Computed values

compound & symmetry & system & method & result \\
\hline
CaV1.25Sc0.75O4 & P21/c & random alloy & r2SCAN+U & mean nearest neighbour distances (V–O) 2.05 Å; mean nearest neighbour distances (Sc–O) 2.11 Å \\
Ba₂YRu₀.₂₅Ir₀.₇₅O₆ & Fm-3m & randomly substituted solid solution & DFT-r2SCAN & mean nearest neighbour distances (Ru–O) 1.96 Å; mean nearest neighbour distances (Ir–O) 1.97 Å \\
CuAl(Te₁₋ₓSeₓ)₂ (x = 0.896) & I-42d & randomly substituted solid solution & r2SCAN+rVV10 & mean nearest neighbour distances (Cu–Te) 2.54 Å; mean nearest neighbour distances (Cu–Se) 2.41 Å; mean nearest neighbour distances (Al–Te) 2.58 Å; mean nearest neighbour distances (Al–Se) 2.40 Å \\
ZrₓTi₁₋ₓSi (x = 0.5) & Pnma & randomly substituted solid solution & DFT-r2SCAN & mean nearest neighbour distances (Zr–Si) 2.74 Å; mean nearest neighbour distances (Ti–Si) 2.68 Å \\
SrₓBa₁₋ₓO₂ (x = 0.371) & I4/mmm & randomly substituted solid solution & DFT-r2SCAN & mean nearest neighbour distances (Sr–O) 2.68 Å; mean nearest neighbour distances (Ba–O) 2.76 Å \\
Ag₀.₃₁₂Cu₂.₆₈₈PS₄ & Pmn2₁ & randomly substituted solid solution & DFT-r2SCAN & mean nearest neighbour distances (Ag–S) 2.49 Å; mean nearest neighbour distances (Cu–S) 2.29 Å \\